{"compound": "amorphous La53Hf23Zr17Si7 oxide", "method": "r2SCAN+rVV10", "remark": "a learned potential made the glass; this method failed its lab check; its conductivities tend to be low", "thermal conductivity at 300 K from Allen-Feldman theory [W/m·K]": 0.724, "α(300 K) [mm²/s]": 0.326}
{"compound": "amorphous Sb56Se44", "method": "r2SCAN+rVV10", "remark": "a learned potential made the glass; this method failed its lab check; its conductivities tend to be low", "thermal conductivity at 300 K from Allen-Feldman theory [W/m·K]": 0.170, "α(300 K) [mm²/s]": 0.130}
{"compound": "amorphous Si60Ca30Al10 oxide", "method": "r2SCAN+rVV10", "remark": "a learned potential made the glass; this method failed its lab check; its conductivities tend to be low", "thermal conductivity at 300 K from Allen-Feldman theory [W/m·K]": 0.827, "α(300 K) [mm²/s]": 0.423}
{"compound": "a-Hf-Al-Ta-O (cation ratio Hf:Al:Ta = 59:24:17)", "method": "r2SCAN+rVV10", "remark": "a learned potential made the glass; this method failed its lab check; its conductivities tend to be low", "thermal conductivity at 300 K from Allen-Feldman theory [W/m·K]": 0.816, "α(300 K) [mm²/s]": 0.327}
{"compound": "a-Te-Si-Ge (30 at.% Si and 12 at.% Ge, balance Te)", "method": "r2SCAN+rVV10", "remark": "a learned potential made the glass; this method failed its lab check; its conductivities tend to be low", "thermal conductivity at 300 K from Allen-Feldman theory [W/m·K]": 0.127, "α(300 K) [mm²/s]": 0.112}
{"compound": "amorphous Ga28Sb27Te39Se6", "method": "r2SCAN+rVV10", "remark": "a learned potential made the glass; this method failed its lab check; its conductivities tend to be low", "thermal conductivity at 300 K from Allen-Feldman theory [W/m·K]": 0.150, "α(300 K) [mm²/s]": 0.119}
{"compound": "a-Se-Ge-S (36 at.% Ge and 22 at.% S, balance Se)", "method": "r2SCAN+rVV10", "remark": "a learned potential made the glass; this method failed its lab check; its conductivities tend to be low", "thermal conductivity at 300 K from Allen-Feldman theory [W/m·K]": 0.164, "α(300 K) [mm²/s]": 0.125}
{"compound": "a-Se-Sb-Ge (27 at.% Sb and 20 at.% Ge, balance Se)", "method": "r2SCAN+rVV10", "remark": "a learned potential made the glass; this method failed its lab check; its conductivities tend to be low", "thermal conductivity at 300 K from Allen-Feldman theory [W/m·K]": 0.155, "α(300 K) [mm²/s]": 0.116}
{"compound": "a-Si26.8Zr8.9Al4.9O20.2N39.2", "method": "r2SCAN+rVV10", "remark": "a learned potential made the glass; this method failed its lab check; its conductivities tend to be low", "thermal conductivity at 300 K from Allen-Feldman theory [W/m·K]": 1.01, "α(300 K) [mm²/s]": 0.477}
{"compound": "amorphous carbon (3.4 g/cm3)", "method": "r2SCAN+rVV10", "remark": "a learned potential made the glass; the glass is under strong stress; this method failed its lab check; its conductivities tend to be low", "thermal conductivity at 300 K from Allen-Feldman theory [W/m·K]": 2.78, "α(300 K) [mm²/s]": 1.43}
{"compound": "a-(Si0.86Ti0.14)O2", "method": "r2SCAN+rVV10", "remark": "a learned potential made the glass; the cells have voids; this method failed its lab check; its conductivities tend to be low", "thermal conductivity at 300 K from Allen-Feldman theory [W/m·K]": 0.906, "α(300 K) [mm²/s]": 0.530}
{"compound": "a-Si-P-Ba-O (cation ratio Si:P:Ba = 54:29:17)", "method": "r2SCAN+rVV10", "remark": "a learned potential made the glass; this method failed its lab check; its conductivities tend to be low", "thermal conductivity at 300 K from Allen-Feldman theory [W/m·K]": 0.569, "α(300 K) [mm²/s]": 0.329}
{"compound": "amorphous Ti75Bi25 oxide", "method": "r2SCAN+rVV10", "remark": "a learned potential made the glass; this method failed its lab check; its conductivities tend to be low", "thermal conductivity at 300 K from Allen-Feldman theory [W/m·K]": 0.944, "α(300 K) [mm²/s]": 0.378}
{"compound": "a-Ta-Nb-Zr-La-O (cation ratio Ta:Nb:Zr:La = 66:18:11:5)", "method": "r2SCAN+rVV10", "remark": "a learned potential made the glass; this method failed its lab check; its conductivities tend to be low", "thermal conductivity at 300 K from Allen-Feldman theory [W/m·K]": 0.717, "α(300 K) [mm²/s]": 0.321}
{"compound": "a-Al-Hf-O (cation ratio Al:Hf = 55:45)", "method": "r2SCAN+rVV10", "remark": "a learned potential made the glass; this method failed its lab check; its conductivities tend to be low", "thermal conductivity at 300 K from Allen-Feldman theory [W/m·K]": 0.917, "α(300 K) [mm²/s]": 0.365}
{"compound": "a-Se-Ge-Te (23 at.% Ge and 9 at.% Te, balance Se)", "method": "r2SCAN+rVV10", "remark": "a learned potential made the glass; this method failed its lab check; its conductivities tend to be low", "thermal conductivity at 300 K from Allen-Feldman theory [W/m·K]": 0.131, "α(300 K) [mm²/s]": 0.105}